Task: estimate the DFT (r2SCAN) result for LaPt<sub>2</sub>O<sub>4</sub> (I4<sub>1</sub>/a).
Answer: formation energy relative to the convex hull 0.0 meV per atom, E<sub>coh</sub> per atom 5.59 eV per atom, total density of states (TDOS) at E<sub>F</sub> 0.52 per eV per atom, Sommerfeld constant without mass enhancement 8.61 mJ/(mol K²), density 10.7 g/cm³ and energy of formation including the spin-orbit interaction -1.796 eV per atom